Computed values

Q: What does HSE06 give for VMo2Si3C6 in P3m1 (+3% uniaxial strain along [1-100])?
A: The theoretical E_gap is 0.00 eV.

Task: estimate the r2SCAN+rVV10 result for Rb₂InHCl₆ in Cm, no. 8.
Answer: CBM effective mass 0.63 m₀

Task: estimate the r2SCAN result for RbMg₄Tl₅ in P4/mmm, no. 123.
Answer: real part of the dielectric constant at a wavelength of 633 nm -21 and optical dielectric constant (imaginary part, 633 nm) 8.8

Task: estimate the r2SCAN result for Cu₂BeSnS₄ in I4̄2m, no. 121 (at T = 600 K).
Answer: median MFP of heat-carrying phonons 58 nm, v_median of heat-carrying phonons 2.7 km/s and thermal-conductivity-weighted median phonon lifetime 18 ps

Q: What does r2SCAN+rVV10 give for RbSnSbTe₃ in P2₁/m, no. 11?
A: The average QTAIM atomic volume of Rb is 30.0 Å3, the average QTAIM atomic volume of Sn is 27.5 Å3, the average QTAIM atomic volume of Sb is 24.6 Å3 and the average QTAIM atomic volume of Te is 46.1 Å3.

Q: What does r2SCAN+rVV10 give for SrPaUS₆ in P3̄1c, no. 163?
A: The V/N is 28.1 Å^3/atom.

Task: estimate the HSE06+D3 result for ZnBe3Te4 in I-42m.
Answer: net magnetization 0.00 μB/atom

Task: estimate the r2SCAN+U result for CsGdNiO₃ in Cmcm, no. 63.
Answer: theoretical E_gap 2.38 eV

Q: What does PBEsol give for Cu4MnSe4 in I-42m?
A: The electronic density of states near the Fermi level (within about 0.2 eV) is 0.349 states/eV per atom, the spin polarisation of the electronic states near the Fermi level is 92.04 %, the VRH shear modulus G is 27.18 GPa, the E_Hill is 72.77 GPa, the C11 is 100.8 GPa and the C12 is 58.55 GPa.

Task: estimate the r2SCAN result for Pb6ZrO8 in P21/c.
Answer: net magnetization 0.00 μB/atom

Q: What does r2SCAN give for the (0001) surface of Fe4CoGa2 in R-3m?
A: The r²SCAN adsorption energy E_ads of molecularly adsorbed NH₃ is -0.91 eV.

Task: estimate the r2SCAN+rVV10 result for ordered Cs₀.₈Rb₀.₂I in I4/mmm, no. 139.
Answer: theoretical direct band gap 4.41 eV and theoretical electronic band gap Eg with SOC included 4.10 eV